First-principles data

* orthorhombic Ba2AuAgAs2 [Amm2]: optB86b-vdW electronic DOS in a window of about ±0.4 eV centered on the Fermi energy 0.119 states/eV per atom
* WRuPtNi [Pmmm]: r2SCAN-L electronic DOS in a window of about ±0.4 eV centered on the Fermi energy 0.854 states/eV per atom
* tetragonal Sc2Zr2BiAs [I4mm], Sn-for-Bi substitution (Sn_Bi), 1/5 substitution: r2SCAN electronic DOS in a window of about ±0.4 eV centered on the Fermi energy 0.845 states/eV per atom
* monoclinic Na2NiPd2 [C2/m]: HISS electronic DOS in a window of about ±0.4 eV centered on the Fermi energy 0.188 states/eV per atom, spin polarisation in the vicinity of the Fermi level -3.15 %, largest on-site spin moment 0.999 μB